Simulation summary

Formula & Symmetry & System & Functional & Remark & Result \\
\hline
IrPt$_2$Zn$_6$ & C2/m & 193Ir Mössbauer resonance & DFT (r2SCAN) & - & chemical isomer shift of Ir relative to iridium metal -1.11 mm/s \\
(100) BaMgAu$_2$Ga surface & I-4m2 & 6.6-Å-thick slab & DFT (r2SCAN) & doubtful & mean density of states in a window of roughly ±0.2 eV centred on E$_F$ 0.442 states/eV per atom \\
Co2AlGe & P4/mmm & - & DFT (r2SCAN) & - & cobalt 3d density of states at the Fermi energy per eV per cobalt atom 0.34; aluminum 3p density of states at the Fermi energy per eV per aluminum atom 0.14; germanium 4s density of states at the Fermi energy per eV per germanium atom 0.072; germanium 4p density of states at the Fermi energy per eV per germanium atom 0.13 \\
ScHf$_2$Cu$_3$ & P4/mmm & - & AM05 & - & mean density of states in a window of roughly ±0.2 eV centred on E$_F$ 1.213 states/eV per atom \\
Ca$_2$RhSb$_2$ & C2/m & - & r2SCAN+rVV10 & - & DOS(E$_F$) 0.44 per eV per atom \\
CsAgZnCl$_4$ & P2$_1$/m & - & r2SCAN+rVV10 & - & average volume of cesium atoms by Bader partitioning 37.2 Å³; average volume of silver atoms by Bader partitioning 20.4 Å³; average volume of zinc atoms by Bader partitioning 11.8 Å³; average volume of chlorine atoms by Bader partitioning 30.0 Å³ \\
TiZn6 & R-3m & - & DFT (r2SCAN) & - & Im ε$_{inter}$ at ħω = 3 eV 22; Im ε$_{inter}$ at ħω = 5 eV 9.8 \\
Ba$_5$In$_2$Sn & I4/mcm & - & DFT (r2SCAN) & - & worst-axis ρ$_{0λ}$ 175 ×10⁻¹⁶ Ω m²; transport spin polarization 43 % \\
cubic NaCl (100) grown on mullite-type Bi$_2$Al$_4$O$_9$ (001) & - & - & r2SCAN+rVV10 & - & work of separation (WoS) 0.372 J m-2; shortest distance across the interface 2.38 Å; interfacial dipole energy 0.168 eV \\
SrNi6As2 & P4/mmm & - & DFT (r2SCAN) & - & EFG V$_{zz}$ (Sr) -2.99 ×10²¹ V/m²; η of the EFG at Sr 0.00; absolute value of the nuclear quadrupole coupling constant of strontium 22.0 MHz; highest Sr NQR frequency 3.67 MHz; EFG V$_{zz}$ (As) 5.43 ×10²¹ V/m²; η of the EFG at As 0.00 \\
Sn$_4$SiGe$_3$ & R3m & - & WC & doubtful: it includes the strain energy of another functional's geometry & E$_f$ 0.1 eV per atom \\
rock salt lead selenide & - & - & r2SCAN+rVV10 & - & fraction of the positive contribution to thermal expansion canceled by modes with negative Grüneisen parameters at room temperature (r2SCAN) 0.00 %; tensile modulus × squared mean CLTE (300 K, r2SCAN with dispersion correction) 32.0 J/(m³ K²) \\
Zn2SnSe4 & I-42m & - & r2SCAN and r2SCAN+rVV10 & signs depend on the cell's orientation & electronic contribution to the Pockels coefficient r$_{63}$ 4.17 pm/V; electronic contribution to the Pockels coefficient r$_{41}$ 4.05 pm/V \\
bixbyite In2O3 & Ia-3 & Ti on In's site next to interstitial O & DFT (r2SCAN) & - & E(+2/+1) - E$_{VBM}$ -0.18 eV; E(+1/-1) - E$_{VBM}$ 1.39 eV \\
MnNiRh$_2$ & P4/mmm & - & DFT (r2SCAN) & - & R(450 nm) 66 %; R(550 nm) 65 %; R(633 nm) 69 %; R(650 nm) 70 % \\
Zr$_3$Cd$_2$B$_4$ & P-3m1 & - & DFT (r2SCAN) & - & shear modulus 71.3 GPa; modulus of elasticity in tension 182 GPa \\
Fr$_2$KPdF$_6$ & I4/mmm & - & hybrid DFT (HSE06) & - & calculated direct gap E$_g$^dir 2.93 eV \\
LaGaSi & P3m1 & - & DFT (r2SCAN) & metallic, and in good metals electrons carry most of the heat & bulk modulus divided by modulus of rigidity 1.31; longitudinal elastic wave velocity (v$_l$) 5.08 km/s; transverse speed of sound 3.13 km/s; mean sound velocity v$_m$ 3.45 km/s; θ$_D$ 363 K; minimum lattice thermal conductivity 0.79 W m⁻¹ K⁻¹ \\
(100) CsKSr$_2$Mg$_8$Al$_6$Si$_2$N$_{16}$ surface & P2/m & - & DFT (r2SCAN) & may be polar & surface energy per unit area 1.3 J m-2 \\
Ca$_2$MgBi$_2$ & Ibam & - & r2SCAN+rVV10 & - & electron effective mass along a 0.43 mₑ; effective mass of electrons along the crystallographic c axis 0.43 mₑ; electron effective mass along b 1.5 mₑ \\
Sc$_5$Hf$_2$Zr$_4$ & C2/m & - & DFT (r2SCAN) & - & Im ε$_{inter}$ at ħω = 3 eV 14; Im ε$_{inter}$ at ħω = 5 eV 6.6 \\
NiBO$_3$ & R-3c & - & r2SCAN+U & - & Im ε$_{inter}$ at ħω = 3 eV 2.7; Im ε$_{inter}$ at ħω = 5 eV 1.7 \\
MgSnN2 & Pna21 & Sn vacancy, in equilibrium with the phases into which the crystal would decompose & r2SCAN with HSE06 band edges & - & formation energy E$_f$ of the defect with charge +4 for a Fermi level at the top of the valence band 2.73 eV; formation energy E$_f$ of the defect with charge +3 for a Fermi level at the top of the valence band 2.71 eV; formation energy E$_f$ of the defect with charge +2 for a Fermi level at the top of the valence band 3.13 eV; formation energy E$_f$ of the defect with charge 0 for a Fermi level at the top of the valence band 6.04 eV; formation energy E$_f$ of the defect with charge -1 for a Fermi level at the top of the valence band 8.67 eV; formation energy E$_f$ of the defect with charge -2 for a Fermi level at the top of the valence band 11.38 eV \\
amorphous AlN & - & V on Al's site & hybrid DFT (HSE06) & this method missed its lab check in oxides; a learned potential made the glass & 1σ site-to-site variation in the vertical trap level above E$_V$, charge state change +2 to +1 0.26 eV; 1σ site-to-site variation in the vertical trap level above E$_V$, charge state change +1 to 0 0.41 eV; 1σ site-to-site variation in the vertical trap level above E$_V$, charge state change 0 to +1 0.36 eV; 1σ site-to-site variation in the vertical trap level above E$_V$, charge state change -1 to 0 0.47 eV \\
amorphous Ge46As11Se31S12 & - & - & r2SCAN+rVV10 & a learned potential made the glass; this method failed its lab check; its conductivities tend to be low & Allen–Feldman κ at 100 K 0.181 W m⁻¹ K⁻¹; Allen–Feldman κ at 150 K 0.197 W m⁻¹ K⁻¹; Allen–Feldman κ at 200 K 0.203 W m⁻¹ K⁻¹; Allen–Feldman κ at 250 K 0.206 W m⁻¹ K⁻¹; Allen–Feldman κ at 400 K 0.210 W m⁻¹ K⁻¹; Allen–Feldman κ at 500 K 0.211 W m⁻¹ K⁻¹ \\
CsLiRu2O8 & C2/m & - & DFT (r2SCAN) & - & E$_f$ -1.2 eV per atom \\
La$_2$Pd$_3$Zn$_4$Ga & P-4m2 & - & DFT (r2SCAN) & - & worst-axis ρ$_{0λ}$ 39.3 ×10⁻¹⁶ Ω m² \\
(0001) zirconium molybdate surface & P-3m1 & terminated by O over Mo, from the bulk band edges & hybrid DFT (HSE06) & - & surface EA 5.3 eV \\
Rb$_3$NdY$_2$S$_6$ & C2/m & - & r2SCAN+rVV10 & 4f levels left out & formation energy relative to the convex hull 3 meV per atom; crystallographic density D$_x$ 3.86 g cm⁻³ \\
PdP$_3$O$_9$ & P-1 & at a temperature of 300 K & DFT (r2SCAN) & - & median free path of the heat carriers 35 nm; v$_{median}$ of heat-carrying phonons 2.8 km/s; median relaxation time τ of the heat carriers 11 ps \\
gamma-selenium dioxide & - & - & r2SCAN+rVV10 & - & electron band mass 1.00 mₑ \\
Ti$_2$PdAl & P4/mmm & - & DFT (r2SCAN) & - & ⟨μ$_{spin}$(Ti)⟩ including induced moments 0.89 μ_B \\